[r2SCAN+rVV10] RbSbSe2 (space group P-1): shear modulus = 10.5 GPa, modulus of elasticity = 26.7 GPa, lateral contraction ratio ν = 0.27, theoretical density = 4.67 g/cc, bulk modulus of elasticity = 18.9 GPa, universal anisotropy factor AU = 1.0
[r2SCAN+rVV10] Sr3SnN (space group Pm-3m): shear modulus = 29.9 GPa, modulus of elasticity = 74.0 GPa, lateral contraction ratio ν = 0.24, theoretical density = 4.64 g/cc, bulk modulus of elasticity = 47.1 GPa, universal anisotropy factor AU = 0.14
[r2SCAN] V5Ga2C3 (space group R-3m): shear modulus = 143 GPa, modulus of elasticity = 348 GPa
[r2SCAN+rVV10] LaBN2 (space group P21): shear modulus = 59 GPa, modulus of elasticity = 153 GPa
[r2SCAN+rVV10] LiBiSe2 (space group P3m1): shear modulus = 11 GPa, modulus of elasticity = 31 GPa
[r2SCAN] RhPdZn4 (space group C2/m): shear modulus = 43.8 GPa, modulus of elasticity = 120 GPa, lateral contraction ratio ν = 0.36, theoretical density = 9.49 g/cc, bulk modulus of elasticity = 147 GPa, universal anisotropy factor AU = 2.7
[r2SCAN] LiBeN (space group P21/c): shear modulus = 70.6 GPa, modulus of elasticity = 171 GPa, lateral contraction ratio ν = 0.21, theoretical density = 1.97 g/cc, bulk modulus of elasticity = 89.9 GPa, universal anisotropy factor AU = 1.8
[r2SCAN] ordered W0.625Mo0.375 (space group P4/mmm): shear modulus = 150 GPa, modulus of elasticity = 386 GPa, lateral contraction ratio ν = 0.29, theoretical density = 15.9 g/cc, bulk modulus of elasticity = 303 GPa, universal anisotropy factor AU = 0.08